First-principles data

Ta2O5 (tantala) (Pmmn, No. 59)
functional: HSE
volume of the unit cell: 192.8 Å³
number of formula units Z: 2

Nb3Ta5 (P4/mmm, No. 123)
functional: r²SCAN
volume of the unit cell: 144.1 Å³
number of formula units Z: 1
volume per atom: 18.02 Å³

Pd3Ni3Hf2 (P6_3/mmc, No. 194)
functional: r²SCAN
volume of the unit cell: 229.1 Å³
number of atoms in the cell: 16

NiCoGeSi (Pmn2_1, No. 31)
functional: SevenNet-0 (machine-learned potential)
volume of the unit cell: 100.9 Å³
number of formula units Z: 2
volume per atom: 12.62 Å³

VW3MoC4N (Cm)
functional: r²SCAN
volume of the unit cell (Z = 2): 202.5 Å³

CuCo4 (I4/m, No. 87)
functional: r²SCAN
volume of the unit cell (Z = 2): 109.1 Å³

Nb3NiBiPb3O13 (P3_1, No. 144)
functional: r²SCAN
volume of the unit cell: 892.7 Å³
number of atoms in the cell: 63

InLa2Ge (P4/mmm, No. 123)
functional: WC
volume of the unit cell (4 atoms): 109.8 Å³

Pt2Ru (Immm, No. 71)
functional: r²SCAN
volume of the unit cell: 88.62 Å³
number of formula units Z: 2
volume per atom: 14.77 Å³

CdPb4Se5 (I4/mmm, No. 139)
functional: r²SCAN
volume of the unit cell: 568.4 Å³
number of atoms in the cell: 20

TiCs2F4Cl2 (C2/m, No. 12)
functional: HISS
volume of the unit cell (Z = 2): 492.8 Å³

Al2PtFe (P4/mmm, No. 123)
functional: r²SCAN-L
volume of the unit cell (Z = 1): 51.46 Å³
volume per atom: 12.86 Å³

cubic silver(I) oxide (Pn-3m, No. 224)
functional: CHGNet 0.3.0 (machine-learned potential)
volume of the unit cell: 114.6 Å³
number of atoms in the cell: 6

Ga2AgLi (Fm-3m, No. 225)
functional: r²SCAN
volume of the unit cell: 257.6 Å³
number of atoms in the cell: 16

Sn2TiO6 (C222, No. 21)
functional: GGA-PBE
volume of the unit cell: 403.4 Å³
number of atoms in the cell: 18

hcp yttrium (P6_3/mmc, No. 194)
functional: HSE03
volume of the unit cell: 67.31 Å³
number of atoms in the cell: 2